With TDDFT on the F centre (PBE0, in an embedded cluster), we obtain for Ca2OSe (space group P4/nmm) a mean F-band absorption energy E_abs from time-dependent DFT of 2.60 eV, a lowest F-center absorption energy (TDDFT) of 2.43 eV and a TD-DFT splitting of the F-centre absorption band of 0.53 eV.